{"formula": "SrAs2O6", "sg": "P-31m", "xc": "r²SCAN+rVV10", "density [g/cm3]": 4.99, "energy above the convex hull of competing phases [meV atom⁻¹]": -97, "cohesive energy [eV/atom]": 4.79}
{"formula": "tetragonal LaHfNbIr₂", "sg": "I4̄m2", "xc": "r2SCAN", "K0 [GPa]": 148}
{"formula": "Ba2FeInO5", "sg": "Imma", "xc": "r²SCAN+U", "single-axis rms displacement u_rms (Ba, 0 K) [Å]": 0.037, "single-axis rms displacement u_rms (Fe, 0 K) [Å]": 0.038, "single-axis rms displacement u_rms (In, 0 K) [Å]": 0.033, "single-axis rms displacement u_rms (O, 0 K) [Å]": 0.064}
{"formula": "LaAsO4", "sg": "I41/amd", "xc": "HSE06", "computed minimum direct energy gap [eV]": 6.189}